We ran r²SCAN+rVV10 on RbHoS2 [R-3m] and found that its m*_DOS (electrons) is 1.3 m₀, its electron effective density of states (Nc) at 300 K is 3.8e+19 cm^-3, its splitting between the lowest and second-lowest conduction bands is 2.68 eV, its mh is 0.85 m₀, its valence-band density-of-states effective mass is 1.7 m₀ and its NV (300 K) is 5.8e+19 cm^-3.

When K2InVF6 [P-1] is calculated with r²SCAN+U, the m*_DOS (electrons) is 15 m₀, the electron effective density of states (Nc) at 300 K is 1.4e+21 cm^-3, the separation between the lowest conduction band and the next one of the same spin is 1.32 eV, the energy offset to the CBM of the other spin channel is 1.23 eV, the mh is 11 m₀ and the valence-band density-of-states effective mass is 9.0 m₀.

We ran r2SCAN on orthorhombic InAg2YS4 [Imma, orthorhombic] and found that its m*_DOS (electrons) is 0.31 m₀, its electron effective density of states (Nc) at 300 K is 4.3e+18 cm^-3, its splitting between the lowest and second-lowest conduction bands is 0.02 eV, its mh is 0.71 m₀, its valence-band density-of-states effective mass is 1.4 m₀ and its NV (300 K) is 4.3e+19 cm^-3.

When rhombohedral ScLi2RbBr6 [R-3, rhombohedral] is calculated with r²SCAN+rVV10, the m*_DOS (electrons) is 14 m₀, the electron effective density of states (Nc) at 300 K is 1.3e+21 cm^-3, the splitting between the lowest and second-lowest conduction bands is 0.01 eV, the mh is 2.6 m₀, the valence-band density-of-states effective mass is 6.3 m₀ and the NV (300 K) is 3.9e+20 cm^-3.

When monoclinic Rb2GeB4O9 [P21, monoclinic] is calculated with r2SCAN, the m*_DOS (electrons) is 0.59 m₀, the electron effective density of states (Nc) at 300 K is 1.1e+19 cm^-3, the splitting between the lowest and second-lowest conduction bands is 0.61 eV, the mh is 40 m₀, the valence-band density-of-states effective mass is 21 m₀ and the NV (300 K) is 2.4e+21 cm^-3.

We ran r²SCAN+rVV10 on tetragonal SnMnK2Te4 [I-42m, tetragonal] and found that its m*_DOS (electrons) is 0.41 m₀, its electron effective density of states (Nc) at 300 K is 6.6e+18 cm^-3, its separation between the lowest conduction band and the next one of the same spin is 0.53 eV, its mh is 1.3 m₀, its valence-band density-of-states effective mass is 3.0 m₀ and its NV (300 K) is 1.3e+20 cm^-3.

When orthorhombic SnCr2TeO8 [Cmmm, orthorhombic] is calculated with r²SCAN+U, the m*_DOS (electrons) is 0.65 m₀, the electron effective density of states (Nc) at 300 K is 1.3e+19 cm^-3, the separation between the lowest conduction band and the next one of the same spin is 1.41 eV, the mh is 11 m₀, the valence-band density-of-states effective mass is 13 m₀ and the NV (300 K) is 1.2e+21 cm^-3.

We ran r2SCAN on tetragonal TbKCs2F6 [I4/m, tetragonal] and found that its m*_DOS (electrons) is 0.48 m₀, its electron effective density of states (Nc) at 300 K is 8.4e+18 cm^-3, its splitting between the lowest and second-lowest conduction bands is 1.06 eV, its mh is 20 m₀, its valence-band density-of-states effective mass is 23 m₀ and its NV (300 K) is 2.8e+21 cm^-3.

We ran r²SCAN+U on monoclinic BaV2O14H2Se4 [P21/c, monoclinic] and found that its m*_DOS (electrons) is 5.1 m₀, its electron effective density of states (Nc) at 300 K is 2.9e+20 cm^-3, its separation between the lowest conduction band and the next one of the same spin is 0.00 eV, its energy offset to the CBM of the other spin channel is 0.65 eV, its mh is 8.7 m₀ and its valence-band density-of-states effective mass is 4.9 m₀.

When Ni(NH2SO3)2·4H2O [P-1] is calculated with r²SCAN+U+rVV10, the m*_DOS (electrons) is 10 m₀, the electron effective density of states (Nc) at 300 K is 8.1e+20 cm^-3, the separation between the lowest conduction band and the next one of the same spin is 0.09 eV, the energy offset to the CBM of the other spin channel is 0.76 eV, the mh is 13 m₀ and the valence-band density-of-states effective mass is 9.4 m₀.

When rhombohedral ZnC2S2O6F6 [R-3, rhombohedral] is calculated with r²SCAN+rVV10, the m*_DOS (electrons) is 2.4 m₀, the electron effective density of states (Nc) at 300 K is 9.4e+19 cm^-3, the splitting between the lowest and second-lowest conduction bands is 0.87 eV, the mh is 3.0 m₀, the valence-band density-of-states effective mass is 10 m₀ and the NV (300 K) is 8.4e+20 cm^-3.

When tetragonal AuCs2ICl6 [I4/mmm, tetragonal] is calculated with r²SCAN+rVV10, the m*_DOS (electrons) is 1.3 m₀, the electron effective density of states (Nc) at 300 K is 3.5e+19 cm^-3, the splitting between the lowest and second-lowest conduction bands is 0.00 eV, the mh is 0.12 m₀, the valence-band density-of-states effective mass is 0.27 m₀ and the NV (300 K) is 3.4e+18 cm^-3.

We ran r²SCAN+U on monoclinic CrMnLaCaO6 [Pc, monoclinic] and found that its m*_DOS (electrons) is 2.1 m₀, its electron effective density of states (Nc) at 300 K is 7.4e+19 cm^-3, its separation between the lowest conduction band and the next one of the same spin is 0.00 eV, its energy offset to the CBM of the other spin channel is 0.69 eV, its mh is 4.4 m₀ and its valence-band density-of-states effective mass is 5.8 m₀.

When tetragonal GeSiO4 [I-4, tetragonal] is calculated with r2SCAN, the m*_DOS (electrons) is 0.54 m₀, the electron effective density of states (Nc) at 300 K is 9.9e+18 cm^-3, the splitting between the lowest and second-lowest conduction bands is 3.78 eV, the mh is 14 m₀, the valence-band density-of-states effective mass is 33 m₀ and the NV (300 K) is 4.8e+21 cm^-3.

When monoclinic In2NaCs3Br6 [C2/m, monoclinic] is calculated with r²SCAN+rVV10, the m*_DOS (electrons) is 0.65 m₀, the electron effective density of states (Nc) at 300 K is 1.3e+19 cm^-3, the splitting between the lowest and second-lowest conduction bands is 1.07 eV, the mh is 2.7 m₀, the valence-band density-of-states effective mass is 4.1 m₀ and the NV (300 K) is 2.1e+20 cm^-3.

When C20H20Cl2CoN4O10 [P-1] is calculated with r²SCAN+rVV10, the m*_DOS (electrons) is 5.0 m₀, the electron effective density of states (Nc) at 300 K is 2.8e+20 cm^-3, the separation between the lowest conduction band and the next one of the same spin is 0.42 eV, the energy offset to the CBM of the other spin channel is 0.32 eV, the mh is 16 m₀ and the valence-band density-of-states effective mass is 10 m₀.

When Sr4Nb2O9 [P63/m] is calculated with r2SCAN, the m*_DOS (electrons) is 2.7 m₀, the electron effective density of states (Nc) at 300 K is 1.1e+20 cm^-3, the splitting between the lowest and second-lowest conduction bands is 0.00 eV, the mh is 5.3 m₀, the valence-band density-of-states effective mass is 11 m₀ and the NV (300 K) is 9e+20 cm^-3.

When monoclinic Ti4Gd2O11 [C2/c, monoclinic] is calculated with r2SCAN, the m*_DOS (electrons) is 7.9 m₀, the electron effective density of states (Nc) at 300 K is 5.6e+20 cm^-3, the separation between the lowest conduction band and the next one of the same spin is 0.00 eV, the mh is 6.3 m₀, the valence-band density-of-states effective mass is 10 m₀ and the NV (300 K) is 8.2e+20 cm^-3.

When monoclinic Ru3LaBa4O12 [Cm, monoclinic] is calculated with r2SCAN, the m*_DOS (electrons) is 8.5 m₀, the electron effective density of states (Nc) at 300 K is 6.3e+20 cm^-3, the separation between the lowest conduction band and the next one of the same spin is 0.01 eV, the mh is 26 m₀, the valence-band density-of-states effective mass is 10 m₀ and the NV (300 K) is 8.5e+20 cm^-3.

We ran r2SCAN on cubic ZrPbBa2O6 [Fm-3m, cubic] and found that its m*_DOS (electrons) is 0.79 m₀, its electron effective density of states (Nc) at 300 K is 1.8e+19 cm^-3, its splitting between the lowest and second-lowest conduction bands is 2.71 eV, its mh is 2.0 m₀, its valence-band density-of-states effective mass is 7.2 m₀ and its NV (300 K) is 4.9e+20 cm^-3.

When tetragonal K3IF8 [I4/mmm, tetragonal] is calculated with r2SCAN, the m*_DOS (electrons) is 4.9 m₀, the electron effective density of states (Nc) at 300 K is 2.7e+20 cm^-3, the splitting between the lowest and second-lowest conduction bands is 0.05 eV, the mh is 10 m₀, the valence-band density-of-states effective mass is 14 m₀ and the NV (300 K) is 1.3e+21 cm^-3.

We ran r²SCAN+rVV10 on monoclinic Tl2GeCl2F4 [C2/m, monoclinic] and found that its m*_DOS (electrons) is 1.0 m₀, its electron effective density of states (Nc) at 300 K is 2.5e+19 cm^-3, its splitting between the lowest and second-lowest conduction bands is 1.03 eV, its mh is 1.5 m₀, its valence-band density-of-states effective mass is 3.6 m₀ and its NV (300 K) is 1.7e+20 cm^-3.

When orthorhombic Ti2Rb3Cl9 [Cmc21, orthorhombic] is calculated with r²SCAN+U+rVV10, the m*_DOS (electrons) is 4.6 m₀, the electron effective density of states (Nc) at 300 K is 2.4e+20 cm^-3, the separation between the lowest conduction band and the next one of the same spin is 0.00 eV, the energy offset to the CBM of the other spin channel is 0.47 eV, the mh is 11 m₀ and the valence-band density-of-states effective mass is 6.0 m₀.

We ran r2SCAN on monoclinic InLaO3 [P21/m, monoclinic] and found that its m*_DOS (electrons) is 0.48 m₀, its electron effective density of states (Nc) at 300 K is 8.3e+18 cm^-3, its splitting between the lowest and second-lowest conduction bands is 1.99 eV, its mh is 2.4 m₀, its valence-band density-of-states effective mass is 6.2 m₀ and its NV (300 K) is 3.9e+20 cm^-3.

When cubic GaAuTi [F-43m, cubic] is calculated with r2SCAN, the m*_DOS (electrons) is 2.0 m₀, the electron effective density of states (Nc) at 300 K is 7e+19 cm^-3, the splitting between the lowest and second-lowest conduction bands is 0.27 eV, the mh is 1.7 m₀, the valence-band density-of-states effective mass is 7.0 m₀ and the NV (300 K) is 4.6e+20 cm^-3.

We ran r²SCAN+U+rVV10 on monoclinic CrAgCsCl6 [C2, monoclinic] and found that its m*_DOS (electrons) is 14 m₀, its electron effective density of states (Nc) at 300 K is 1.4e+21 cm^-3, its separation between the lowest conduction band and the next one of the same spin is 1.80 eV, its mh is 12 m₀, its valence-band density-of-states effective mass is 9.5 m₀ and its NV (300 K) is 7.3e+20 cm^-3.

We ran r²SCAN+rVV10 on C10H12Cl2CuN4O2 [P-1] and found that its m*_DOS (electrons) is 8.6 m₀, its electron effective density of states (Nc) at 300 K is 6.3e+20 cm^-3, its separation between the lowest conduction band and the next one of the same spin is 0.05 eV, its mh is 13 m₀, its valence-band density-of-states effective mass is 11 m₀ and its NV (300 K) is 8.8e+20 cm^-3.

When K3PaSe4 [Cmmm] is calculated with r²SCAN+rVV10, the m*_DOS (electrons) is 16 m₀, the electron effective density of states (Nc) at 300 K is 1.5e+21 cm^-3, the splitting between the lowest and second-lowest conduction bands is 0.01 eV, the mh is 1.4 m₀, the valence-band density-of-states effective mass is 1.4 m₀ and the NV (300 K) is 4e+19 cm^-3.

We ran r²SCAN+U on K3WF7 [Cm] and found that its m*_DOS (electrons) is 0.41 m₀, its electron effective density of states (Nc) at 300 K is 6.5e+18 cm^-3, its separation between the lowest conduction band and the next one of the same spin is 0.27 eV, its energy offset to the CBM of the other spin channel is 0.18 eV, its valence-band density-of-states effective mass is 18 m₀ and its NV (300 K) is 1.8e+21 cm^-3.

When C14H20CoN18S2 [P-1] is calculated with r²SCAN+rVV10, the m*_DOS (electrons) is 8.7 m₀, the electron effective density of states (Nc) at 300 K is 6.5e+20 cm^-3, the separation between the lowest conduction band and the next one of the same spin is 1.50 eV, the energy offset to the CBM of the other spin channel is 1.53 eV, the mh is 15 m₀ and the valence-band density-of-states effective mass is 10 m₀.

When monoclinic AuPd2Br6 [C2/m, monoclinic] is calculated with r²SCAN+rVV10, the m*_DOS (electrons) is 1.5 m₀, the electron effective density of states (Nc) at 300 K is 4.7e+19 cm^-3, the separation between the lowest conduction band and the next one of the same spin is 0.08 eV, the mh is 3.5 m₀, the valence-band density-of-states effective mass is 4.0 m₀ and the NV (300 K) is 2e+20 cm^-3.

When Sr2PbO4 [Pbam] is calculated with r2SCAN, the m*_DOS (electrons) is 0.40 m₀, the electron effective density of states (Nc) at 300 K is 6.5e+18 cm^-3, the splitting between the lowest and second-lowest conduction bands is 1.02 eV, the mh is 3.6 m₀, the valence-band density-of-states effective mass is 4.7 m₀ and the NV (300 K) is 2.5e+20 cm^-3.